Simulation summary

Cu2InGaTe2Se2 in C2
functional: r²SCAN+rVV10
band centre from the valence band top (filled shells, Ga 4s): -7.58 eV
electrons per atom (filled shells, Ga 4p): 1.8
electrons per atom (filled shells, Te 5s): 1.7
band centre from the valence band top (filled shells, Te 5s): -11.75 eV
electrons per atom (filled shells, Te 5p): 4.4
band centre from the valence band top (filled shells, Te 5p): -3.29 eV

Rb2TcI5Br in I4mm
functional: r²SCAN+rVV10
nearest neighbours (Tc–Br): 2.53 Å
nearest neighbours (Tc–I): 2.72 Å
nearest neighbours (Rb–I): 3.92 Å

Na2Mg(SO4)2·4H2O in P21/c
functional: r²SCAN+rVV10
density: 2.32 g/cm³
energy above competing phases: -4 meV/atom
cohesive energy: 4.14 eV/atom
lab value: density = 2.23 g/cm³ (blödite)

HfAg4 in I4/m
functional: r²SCAN
electrons per atom (filled shells, Hf 5d): 3.2
band centre from the Fermi level (filled shells, Hf 5d): -2.88 eV
electrons per atom (filled shells, Ag 4d): 9.8
band centre from the Fermi level (filled shells, Ag 4d): -5.68 eV